triclinic YAlIn$_2$F$_8$ [P$\bar{1}$, No. 2] / r2SCAN meta-GGA / cell volume (12 atoms): 189.0 Å³ / volume per atom: 15.75 Å³
monoclinic Sc$_6$Bi$_4$SeS [C2/m, No. 12] / BEEF-vdW / conventional cell volume: 600.3 Å³ / number of formula units Z: 2
orthorhombic B$_3$As$_2$Sb [Imm2, No. 44] / PET-MAD-S 1.6 (machine-learned potential) / cell volume: 180.8 Å³ / number of atoms in the cell: 12 / volume per atom: 15.07 Å³
orthorhombic InAlBP$_3$ [Pmn2$_1$, No. 31] / PET-OMat-S (machine-learned potential) / unit-cell volume: 226.6 Å³ / number of atoms in the cell: 12
tetragonal potassium tetrafluoropalladate(II) (K$_2$PdF$_4$) [I4/mmm, No. 139] / PET-OMat-S (machine-learned potential) / unit cell volume (14 atoms): 248.8 Å³
monoclinic TlCdInBr$_4$ [P2$_1$/m, No. 11] / r²SCAN+rVV10 / unit-cell volume (14 atoms): 468.3 Å³
cubic Ti$_3$Rh [Fm$\bar{3}$m, No. 225] / r²SCAN-L (remark: not the ground state; doubtful: the cells may be in different spin or electronic states, so their differences needn't come from the stated change) / unit cell volume: 255.8 Å³ / number of atoms in the cell: 16 / volume per atom: 15.99 Å³
tetragonal Sr$_{19}$O$_{18}$(O$_2$) [P4/nnc, No. 126] / r2SCAN meta-GGA / unit cell volume (Z = 2): 1351 Å³
tetragonal Ba$_4$PTe$_2$Br [I4/mmm, No. 139] / r2SCAN meta-GGA / cell volume (Z = 2): 658.5 Å³ / volume per atom: 41.16 Å³
rhombohedral Sr$_3$Pd$_8$Cu [R3m, No. 160] / r2SCAN meta-GGA / cell volume (hexagonal axes): 695.2 Å³ / number of atoms in the cell: 36
tetragonal VPd [P4/mmm, No. 123] / DFT (PBEsol) / volume of the unit cell: 27.23 Å³ / number of formula units Z: 1
cubic CuIn$_4$AlO$_8$ [F$\bar{4}$3m, No. 216] / DFT (PBEsol) / unit cell volume (Z = 4): 698.9 Å³ / volume per atom: 12.48 Å³
Cs2Pb2Te3 [C2/c] / r²SCAN+rVV10 / unit cell volume: 1194 Å³ / number of formula units Z: 4
Zn2GaAl [Pmma] / DFT (PBEsol) / volume of the conventional unit cell: 123.1 Å³ / number of atoms in the cell: 8
InCdF2Cl [P4mm] / rVV10 / conventional cell volume (5 atoms): 113.4 Å³
orthorhombic SrIr$_2$B$_2$ [Fddd, No. 70] / SevenNet-l3i5 (machine-learned potential) / conventional cell volume: 623.6 Å³ / number of formula units Z: 8
monoclinic InGeGaTe$_3$ [C2, No. 5] / r²SCAN+rVV10 / volume of the conventional unit cell (Z = 2): 322.4 Å³ / volume per atom: 26.87 Å³
orthorhombic SrHOI [Pnma, No. 62] / r2SCAN meta-GGA / cell volume (16 atoms): 357.5 Å³
YAlO3 [Pnma] / MACE-MPA-0+D3(BJ) (machine-learned potential) / volume of the conventional unit cell: 205.2 Å³ / number of formula units Z: 4
rhombohedral Pb$_3$HgSe$_2$Te$_2$ [R$\bar{3}$m, No. 166] / rev-vdW-DF2 / cell volume (hexagonal axes, Z = 3): 754.4 Å³ / volume per atom: 31.43 Å³
Hf2TlN [P63/mmc] / r2SCAN meta-GGA / unit cell volume: 135.7 Å³ / number of atoms in the cell: 8 / volume per atom: 16.96 Å³
monoclinic InGa$_6$P$_4$Sb$_3$ [Cm, No. 8] / DFT (PBEsol) / volume of the unit cell: 674.3 Å³ / number of atoms in the cell: 28
tetragonal BaAgCuAs$_2$ [I$\bar{4}$m2, No. 119] / DFT (PBEsol) / conventional cell volume (Z = 2): 211.4 Å³ / volume per atom: 21.14 Å³
hexagonal beryllium nitride (Be$_3$N$_2$) [P6$_3$/mmc, No. 194] / r²SCAN+rVV10 / unit cell volume (Z = 2): 67.60 Å³ / volume per atom: 6.760 Å³